r2SCAN run on Sc₃RuGa₃Si₂ (space group No. 189) finished: field gradient Vzz (Sc) = 1.59 ×10²¹ V/m², field gradient's asymmetry (Sc) = 0.72, quadrupole coupling size (Sc) = 8.48 MHz, highest NQR line (Sc) = 1.72 MHz, field gradient Vzz (Ru) = 3.28 ×10²¹ V/m², field gradient's asymmetry (Ru) = 0.00
r2SCAN run on Y₃Zn₂In₂ (space group No. 12) finished: field gradient Vzz (Zn) = 6.28 ×10²¹ V/m², field gradient's asymmetry (Zn) = 0.33, quadrupole coupling size (Zn) = 18.5 MHz, highest NQR line (Zn) = 5.44 MHz, field gradient Vzz (In) = 11.3 ×10²¹ V/m², field gradient's asymmetry (In) = 0.13
r2SCAN run on Mg₃InGa₁₂ (space group No. 123) finished: field gradient Vzz (In) = 4.37 ×10²¹ V/m², field gradient's asymmetry (In) = 0.00, quadrupole coupling size (In) = 81.6 MHz, highest NQR line (In) = 13.6 MHz
r2SCAN+rVV10 run on Ca₃HgI₈ (space group No. 166) finished: field gradient Vzz (Ca) = 0.27 ×10²¹ V/m², field gradient's asymmetry (Ca) = 0.32, quadrupole coupling size (Ca) = 0.267 MHz, highest NQR line (Ca) = 0.057 MHz
r2SCAN run on Hf3Ni4Sb2As2 (space group I-42m) finished: field gradient Vzz (Ni) = -2.53 ×10²¹ V/m², field gradient's asymmetry (Ni) = 0.35, quadrupole coupling size (Ni) = 9.89 MHz, highest NQR line (Ni) = 5.05 MHz, field gradient Vzz (Sb) = -9.80 ×10²¹ V/m², field gradient's asymmetry (Sb) = 0.55
r2SCAN+rVV10 run on LaPI (space group No. 12) finished: field gradient Vzz (I) = 3.00 ×10²¹ V/m², field gradient's asymmetry (I) = 0.74, quadrupole coupling size (I) = 49.9 MHz, highest NQR line (I) = 13.8 MHz
r2SCAN run on Pr₅B₂C₅ (space group No. 130) finished: field gradient Vzz (B) = -3.06 ×10²¹ V/m², field gradient's asymmetry (B) = 0.01, quadrupole coupling size (B) = 3.00 MHz, highest NQR line (B) = 1.50 MHz
r2SCAN run on ScZr₂Pd₂ (space group No. 127) finished: field gradient Vzz (Sc) = 2.83 ×10²¹ V/m², field gradient's asymmetry (Sc) = 0.00, quadrupole coupling size (Sc) = 15.1 MHz, highest NQR line (Sc) = 3.23 MHz, field gradient Vzz (Zr) = 3.40 ×10²¹ V/m², field gradient's asymmetry (Zr) = 0.41
r2SCAN+rVV10 run on Tl₃Y₂CrSe₆ (space group No. 12) finished: field gradient Vzz (Y) = 2.04 ×10²¹ V/m², field gradient's asymmetry (Y) = 0.48, field gradient Vzz (Cr) = 1.39 ×10²¹ V/m², field gradient's asymmetry (Cr) = 0.67, quadrupole coupling size (Cr) = 5.05 MHz, highest NQR line (Cr) = 2.71 MHz
r2SCAN run on Sc2NiZn3 (space group R-3m) finished: field gradient Vzz (Sc) = 0.47 ×10²¹ V/m², field gradient's asymmetry (Sc) = 0.00, quadrupole coupling size (Sc) = 2.48 MHz, highest NQR line (Sc) = 0.531 MHz, field gradient Vzz (Ni) = -0.49 ×10²¹ V/m², field gradient's asymmetry (Ni) = 0.00
r2SCAN+rVV10 run on BaCd2Sb2 (space group P-3m1) finished: field gradient Vzz (Ba) = 0.00 ×10²¹ V/m², field gradient Vzz (Cd) = 1.48 ×10²¹ V/m², field gradient's asymmetry (Cd) = 0.00, field gradient Vzz (Sb) = -4.68 ×10²¹ V/m², field gradient's asymmetry (Sb) = 0.00, quadrupole coupling size (Sb) = 61.5 MHz
r2SCAN run on SrAuIn₄ (space group No. 63) finished: field gradient Vzz (Sr) = 3.72 ×10²¹ V/m², field gradient's asymmetry (Sr) = 0.14, quadrupole coupling size (Sr) = 27.4 MHz, highest NQR line (Sr) = 4.57 MHz
r2SCAN run on Fr₂NaGa₃F₁₂ (space group No. 166) finished: field gradient Vzz (Fr) = -1.05 ×10²¹ V/m², field gradient's asymmetry (Fr) = 0.00, field gradient Vzz (Na) = 0.144 ×10²¹ V/m², field gradient's asymmetry (Na) = 0.00, quadrupole coupling size (Na) = 0.362 MHz, highest NQR line (Na) = 0.181 MHz
r2SCAN run on Ti6C2O2N (space group C2/m) finished: field gradient Vzz (C) = 0.33 ×10²¹ V/m², field gradient's asymmetry (C) = 0.02, field gradient Vzz (O) = -0.52 ×10²¹ V/m², field gradient's asymmetry (O) = 0.25, quadrupole coupling size (O) = 0.323 MHz, highest NQR line (O) = 0.096 MHz
r2SCAN+U run on DyCu(TeO3)2Cl (space group P21/c) finished: field gradient Vzz (Cu) = -14.4 ×10²¹ V/m², field gradient's asymmetry (Cu) = 0.16, quadrupole coupling size (Cu) = 76.6 MHz, highest NQR line (Cu) = 38.5 MHz, field gradient Vzz (Cl) = 2.76 ×10²¹ V/m², field gradient's asymmetry (Cl) = 0.95
r2SCAN run on Ni₃P (trinickel phosphide) (space group No. 63) finished: field gradient Vzz (P) = 1.42 ×10²¹ V/m², field gradient's asymmetry (P) = 0.32
r2SCAN run on EuPd₂P₂ (space group No. 139) finished: field gradient Vzz (Eu) = -2.24 ×10²¹ V/m², field gradient's asymmetry (Eu) = 0.19, quadrupole coupling size (Eu) = 48.8 MHz, highest NQR line (Eu) = 14.5 MHz, field gradient Vzz (P) = 5.25 ×10²¹ V/m², field gradient's asymmetry (P) = 0.01
r2SCAN run on TiMnPt₆ (space group No. 194) finished: field gradient Vzz (Ti) = -1.07 ×10²¹ V/m², field gradient's asymmetry (Ti) = 0.04, quadrupole coupling size (Ti) = 6.41 MHz, highest NQR line (Ti) = 1.37 MHz, field gradient Vzz (Mn) = 0.11 ×10²¹ V/m²
r2SCAN run on Li2BaSi (space group Pmmn) finished: field gradient Vzz (Li) = 0.31 ×10²¹ V/m², field gradient's asymmetry (Li) = 0.07, quadrupole coupling size (Li) = 0.302 MHz, highest NQR line (Li) = 0.151 MHz, field gradient Vzz (Ba) = 3.43 ×10²¹ V/m², field gradient's asymmetry (Ba) = 0.50
r2SCAN run on Pd₄BiAs₂ (space group No. 136) finished: field gradient Vzz (Bi) = -10.1 ×10²¹ V/m², field gradient's asymmetry (Bi) = 0.21, quadrupole coupling size (Bi) = 103 MHz, highest NQR line (Bi) = 17.2 MHz, field gradient Vzz (As) = -10.9 ×10²¹ V/m², field gradient's asymmetry (As) = 0.23
r2SCAN+U run on MgTiO(BO₃) (space group No. 14) finished: field gradient Vzz (Mg) = -0.66 ×10²¹ V/m², field gradient's asymmetry (Mg) = 0.88, quadrupole coupling size (Mg) = 3.18 MHz, highest NQR line (Mg) = 0.857 MHz, field gradient Vzz (Ti) = 5.21 ×10²¹ V/m², field gradient's asymmetry (Ti) = 0.34
r2SCAN+U run on SrLa₂Co₃O₉ (space group No. 15) finished: field gradient Vzz (Sr) = 4.08 ×10²¹ V/m², field gradient's asymmetry (Sr) = 0.35, quadrupole coupling size (Sr) = 30.1 MHz, highest NQR line (Sr) = 4.96 MHz, field gradient Vzz (La) = 5.06 ×10²¹ V/m², field gradient's asymmetry (La) = 0.39
r2SCAN+rVV10 run on K₂InAs₂ (space group No. 12) finished: field gradient Vzz (In) = -3.20 ×10²¹ V/m², field gradient's asymmetry (In) = 0.91, quadrupole coupling size (In) = 59.7 MHz, highest NQR line (In) = 9.24 MHz
r2SCAN run on BaSr2Al4 (space group Immm) finished: field gradient Vzz (Ba) = -3.08 ×10²¹ V/m², field gradient's asymmetry (Ba) = 0.56, quadrupole coupling size (Ba) = 17.5 MHz, highest NQR line (Ba) = 9.22 MHz, field gradient Vzz (Sr) = 1.17 ×10²¹ V/m², field gradient's asymmetry (Sr) = 0.34
r2SCAN run on ScFe₂Ga₂C (space group No. 123) finished: field gradient Vzz (Ga) = -2.15 ×10²¹ V/m², field gradient's asymmetry (Ga) = 0.03, quadrupole coupling size (Ga) = 8.89 MHz, highest NQR line (Ga) = 4.44 MHz, field gradient Vzz (C) = 2.91 ×10²¹ V/m², field gradient's asymmetry (C) = 0.01
r2SCAN+rVV10 run on CuPt-ordered In₂SbAs (space group No. 160) finished: field gradient Vzz (Sb) = 4.85 ×10²¹ V/m², field gradient's asymmetry (Sb) = 0.00, quadrupole coupling size (Sb) = 63.7 MHz, highest NQR line (Sb) = 19.1 MHz, field gradient Vzz (As) = -2.95 ×10²¹ V/m², field gradient's asymmetry (As) = 0.00
r2SCAN+rVV10 run on Ba₃Cd₂Sb₄ (space group No. 12) finished: field gradient Vzz (Cd) = 3.14 ×10²¹ V/m², field gradient's asymmetry (Cd) = 0.85
r2SCAN run on Y2InSn (space group P4/mmm) finished: field gradient Vzz (Y) = -1.02 ×10²¹ V/m², field gradient's asymmetry (Y) = 0.54, field gradient Vzz (In) = -18.5 ×10²¹ V/m², field gradient's asymmetry (In) = 0.00, quadrupole coupling size (In) = 345 MHz, highest NQR line (In) = 57.5 MHz
r2SCAN run on Ba2Pt6SnAs (space group C2/m) finished: field gradient Vzz (As) = -3.67 ×10²¹ V/m², field gradient's asymmetry (As) = 0.58, quadrupole coupling size (As) = 27.6 MHz, highest NQR line (As) = 14.5 MHz
r2SCAN run on YScZr₂P₄ (space group No. 10) finished: field gradient Vzz (Y) = 0.50 ×10²¹ V/m², field gradient's asymmetry (Y) = 0.56, field gradient Vzz (Sc) = 0.41 ×10²¹ V/m², field gradient's asymmetry (Sc) = 0.45, quadrupole coupling size (Sc) = 2.19 MHz, highest NQR line (Sc) = 0.459 MHz
r2SCAN+rVV10 run on BaSrCuTe3 (space group Cmcm) finished: field gradient Vzz (Ba) = -4.46 ×10²¹ V/m², field gradient's asymmetry (Ba) = 0.48, quadrupole coupling size (Ba) = 25.5 MHz, highest NQR line (Ba) = 13.2 MHz, field gradient Vzz (Sr) = -1.83 ×10²¹ V/m², field gradient's asymmetry (Sr) = 0.82
r2SCAN run on MnTa3S8 (space group P63mc) finished: field gradient Vzz (Mn) = -0.71 ×10²¹ V/m², field gradient's asymmetry (Mn) = 0.00, quadrupole coupling size (Mn) = 5.67 MHz, highest NQR line (Mn) = 1.70 MHz, field gradient Vzz (Ta) = 13.0 ×10²¹ V/m², field gradient's asymmetry (Ta) = 0.38